1. Ca2Ti7O16 (R-3): DFT (r2SCAN) hole Fröhlich coupling constant 3.91, binding energy of the hole polaron 323 meV, ⟨ħω_LO⟩ 78 meV
2. ScAu (P21/m): DFT (r2SCAN) ε″ (interband, 3 eV) 9.0, ε″ (interband, 5 eV) 6.4
3. Ce5NiPb3 (P63/mcm): DFT (r2SCAN) V/N 30 Å³/atom
4. Co3OsO8 (Immm): DFT (r2SCAN) shear modulus G 137 GPa, tensile modulus 352 GPa
5. Y2Co2RhGe (C2/m): DFT (r2SCAN) density of states within about 0.4 eV of the Fermi energy 0.855 states/eV per atom, maximum phonon frequency at Γ (simulation cell) 281.4 1/cm, ΔE_mix vs. R-3m Y2Rh3Ge and R-3m Y2Co3Ge -2.583 meV atom⁻¹
6. amorphous C48H27Si25 at 2.115 g/cm³: r²SCAN+rVV10 (remark: a learned potential made the glass; this method failed its lab check; its conductivities tend to be low) harmonic (Allen-Feldman) thermal conductivity at 100 K 0.334 W m⁻¹ K⁻¹, harmonic (Allen-Feldman) thermal conductivity at 150 K 0.510 W m⁻¹ K⁻¹, harmonic (Allen-Feldman) thermal conductivity at 200 K 0.638 W m⁻¹ K⁻¹, harmonic (Allen-Feldman) thermal conductivity at 250 K 0.728 W m⁻¹ K⁻¹, harmonic (Allen-Feldman) thermal conductivity at 400 K 0.873 W m⁻¹ K⁻¹, harmonic (Allen-Feldman) thermal conductivity at 500 K 0.919 W m⁻¹ K⁻¹
7. MgZn4Se2Te3 (R3m), +2% uniaxial strain along [1-100], other dimensions held: DFT (PBEsol) softest optical mode frequency at q = 0 (negative if unstable) 26.92 1/cm
8. amorphous Si0.25Te0.4Se0.35: r²SCAN+rVV10 (remark: a learned potential made the glass) mass per unit volume 4.16 g/cc
9. GeSb2Se2Te2 (Cm), I substituting for Te (next to 3 Sb), 1 in 12: DFT-LDA energy of substitution 0.0 eV
10. InAl7N8 (Cm), point defect Mg_In, in equilibrium with the phases into which the crystal would decompose: r²SCAN with HSE06 band edges (remark: further charges may be stable) defect formation energy at the valence band maximum (q = 0) 1.19 eV, defect formation energy at the valence band maximum (q = -1) 2.15 eV
11. CaZn2 (Imma): DFT (r2SCAN) reflectance dip wavelength 720 nm, reflectance at the dip minimum 63 %
12. RbHgInF6 (P312): DFT (PBEsol) theoretical Eg^dir 3.021 eV
13. CsDyCdSe3 (Cmcm): r²SCAN+rVV10 (remark: without LO-TO splitting) ω_max(Γ) 213 1/cm
14. Na2Mg5Ga3 (I4/mmm): DFT (r2SCAN) total magnetic moment per atom 0.0 μ_B/atom
15. K4ReO4 (C2/m): DFT (r2SCAN) density of states effective mass for electrons 8.2 m_0, effective density of states in the conduction band at 300 K 5.9e+20 cm⁻³, separation between the lowest conduction band and the next one of the same spin 0.28 eV, valence-band hole effective mass 23 m_0, density-of-states mass md* for holes 11 m_0, valence-band effective DOS at 300 K 9.1e+20 cm⁻³
16. Rb2RuTa3O12 (R-3m): DFT (r2SCAN) Ru quadrupolar coupling magnitude 189 MHz, Ru NQR frequency ν_NQR (highest line) 56.8 MHz, electric field gradient (EFG) Vzz at tantalum nuclei 20.1 ×10²¹ V/m², (Vxx − Vyy)/Vzz at the Ta site 0.11, Ta quadrupolar coupling magnitude 1538 MHz, Ta NQR frequency ν_NQR (highest line) 329 MHz
17. Ba5YO6 (C2/m): DFT (r2SCAN) ħω_p 2.56 eV, r.m.s. Fermi speed 5.44 ×10⁵ m/s, interconnect figure of merit ρλ 42.1 ×10⁻¹⁶ Ω m², minimum plasma energy ħω_p 2.04 eV, ωp,max 3.17 eV, resistivity–mean free path product along the best axis 29.0 ×10⁻¹⁶ Ω m²
18. RbFeSe2 (C2/c): r²SCAN+SOC magnetic anisotropy constant K 0.061 MJ/m³, E_MCA 0.044 meV per magnetic atom
19. P63/mcm Ti5Si3 (0001) grown on I4/mcm CuAl2 (110): r²SCAN+rVV10 work of interfacial separation 3.33 J/m2, minimum distance across the interface d_min 2.48 Å, ΔΦ (Ti5Si3 relative to CuAl2) -1.64 eV
20. MgIn4Bi2 (Cmmm): r²SCAN+rVV10 mean atoms-in-molecules (AIM) basin volume for Mg 8.2 Å³, mean atoms-in-molecules (AIM) basin volume for In 27.5 Å³, mean atoms-in-molecules (AIM) basin volume for Bi 38.9 Å³
21. TbIr3B2 (P6/mmm): hybrid DFT (HSE06) intrinsic Seebeck coefficient at 300 K -5 μV/K, intrinsic Seebeck coefficient at 600 K -10 μV/K, intrinsic Seebeck coefficient at 900 K -14 μV/K
22. RbTmS2 (R-3m), (10-14) surface, ending in S over RbTm: r²SCAN+rVV10 surface energy σ 0.5 J/m2
23. Ca4Ta2O9 (P21/c): DFT (r2SCAN) Ta 5d electron count per atom (filled states) 2.4, mean energy of the filled tantalum 5d states measured from the valence band edge -3.11 eV, O 2p electron count per atom (filled states) 5.1, mean energy of the filled oxygen 2p states measured from the valence band edge -1.62 eV
24. Sn3SiS4Se4 (P2/m), +0.75% biaxial strain in the (100) plane: PBE0 theoretical electronic band gap 2.1 eV
25. Pnma GdScO3(100) on Fd-3m Ge(110), fit 2: r²SCAN+rVV10 with HSE06 band edges (remark: 4f levels left out) hole barrier from GdScO3 into Ge -3.71 eV, electron barrier from Ge into GdScO3 1.90 eV
26. Na2Mn2VSe6 (C2/m): hybrid DFT (HSE06) theoretical electronic band gap 0.0 eV
27. PrRhGe3 (I4mm): DFT (r2SCAN) ħω_ph at 50% of cumulative ρ(77 K) 12 meV
28. Zr2VPd4As4 (Pm): DFT (r2SCAN) zirconium 4d density of states at the Fermi energy per eV per zirconium atom 0.36, vanadium 3d density of states at the Fermi energy per eV per vanadium atom 1.26, palladium 4d density of states at the Fermi energy per eV per palladium atom 0.19, arsenic 4s density of states at the Fermi energy per eV per arsenic atom 0.011, arsenic 4p density of states at the Fermi energy per eV per arsenic atom 0.17
29. CeYS2F2 (P4mm): DFT (r2SCAN) density of states at the Fermi level 0.015 per eV per atom
30. CsMnSb (P4/nmm): r²SCAN+rVV10 elastic stiffness C11 52.7 GPa, elastic stiffness C12 4.4 GPa, elastic stiffness C13 14.7 GPa, elastic stiffness C33 30.9 GPa, elastic stiffness C44 9.8 GPa, elastic stiffness C66 23.2 GPa
31. Hg3In3As2PSe3 (Cm): DFT-LDA V/N 27 Å³/atom
32. InGaSb2 (P-4m2): DFT (PBEsol) V/N 25 Å³/atom